* Ti₃ScO₆ in P2₁/m: r²SCAN+U cell volume V 422.0 Å³, number of formula units Z 4
* Ge₂SiC in Pmm2: GFN1-xTB (tight binding) cell volume (12 atoms) 214.5 Å³
* AgAuNi₂ in Fm3̄m: DFT-r2SCAN conventional cell volume 221.3 Å³, number of formula units Z 4, volume per atom 13.83 Å³
* SnAu₃Y₄ in Pmm2: DFT-r2SCAN volume of the unit cell (Z = 1) 198.9 Å³
* Ti2MoNi in Cmmm: AM05 unit cell volume (8 atoms) 113.7 Å³, volume per atom 14.21 Å³
* TiSeHBr in R3m: r²SCAN+D3(BJ) unit cell volume (hexagonal axes) 200.3 Å³, number of formula units Z 3
* Ti₂BeO₄ in F4̄3m: DFT-PBE unit-cell volume (56 atoms) 525.8 Å³
* In₄BiNi in P4/mmm: DFT-PBEsol unit cell volume (Z = 1) 148.9 Å³, volume per atom 24.81 Å³
* RuZr₂Ge₂ in P4/mbm: r²SCAN+D3(BJ) cell volume V (10 atoms) 172.3 Å³
* ZrSnSe2Te2 in C2/m: DFT-PBEsol cell volume V (12 atoms) 336.6 Å³
* Pb₂KPCl₂ in P6̄m2: DFT-PBEsol unit cell volume (6 atoms) 168.9 Å³, volume per atom 28.15 Å³
* ZrTi3NbN5 in I4mm: CHGNet 0.3.0 (machine-learned potential) unit cell volume 209.7 Å³, number of atoms in the cell 20
* Zn₂Ag₂Sr₃As₄ in P3̄m1: DFT-r2SCAN unit cell volume (Z = 1) 264.8 Å³, volume per atom 24.07 Å³
* Sn₇Au₄Pd₃Hf₆ in R3: DFT-r2SCAN cell volume (hexagonal axes) 1358 Å³, number of formula units Z 3
* Au₃FrSe₂ in C2/m: GAM cell volume (12 atoms) 452.6 Å³
* CdMgSe₂ in P4̄m2: DFT-PBEsol unit-cell volume 108.6 Å³, number of atoms in the cell 4, volume per atom 27.15 Å³
* WGeO₄ in P4̄2₁m: DFT-PBEsol unit cell volume (12 atoms) 125.8 Å³, volume per atom 10.49 Å³
* Mo₅Nb₃ in P4/mmm: LDA+SOC volume of the unit cell 126.2 Å³, number of atoms in the cell 8
* TaGaBa₂O₆ in Fm3̄m: DFT-HSE06 volume of the conventional unit cell (40 atoms) 521.6 Å³
* Pd₅Ca in P6/mmm: DFT-r2SCAN unit cell volume 107.4 Å³, number of formula units Z 1, volume per atom 17.90 Å³
* SnSi₃O₈ in Immm: rigid-ion Morse (force field) unit cell volume 222.0 Å³, number of atoms in the cell 24
* SnCu₄Pd in F4̄3m: PET-OMat-S (machine-learned potential) volume of the conventional unit cell (Z = 4) 338.1 Å³
* SrCd5 in F-43m: DFT-PBEsol volume of the unit cell (Z = 4) 582.3 Å³
* AgPdMg₂ in P4/mmm: DFT-r2SCAN cell volume V 67.36 Å³, number of formula units Z 1
* Zn₂FeZr₃ in P4/mmm: DFT (LDA) cell volume (6 atoms) 98.53 Å³, volume per atom 16.42 Å³
* Zn₃AuMg₂ in R3̄m: DFT-r2SCAN cell volume (hexagonal axes) 297.6 Å³, number of atoms in the cell 18
* NiCo₂FeB₄ in Pm: DFT-r2SCAN unit cell volume (8 atoms) 61.99 Å³
* chalcostibite CuSbS₂: PET-OMat-S (machine-learned potential) unit cell volume 339.4 Å³, number of atoms in the cell 16, volume per atom 21.21 Å³
* NiCsBr₃ in P6₃/mmc: r²SCAN+U+rVV10 unit cell volume 299.4 Å³, number of formula units Z 2
* FeK₆Si₂O₈ in P1̄: PBE+U unit cell volume (17 atoms) 308.2 Å³
* InFrO₂ in I4̄2d: DFT-PBEsol volume of the unit cell 340.5 Å³, number of atoms in the cell 16
* RbSr2PuO5 in Immm: DFT-r2SCAN cell volume 320.6 Å³, number of formula units Z 2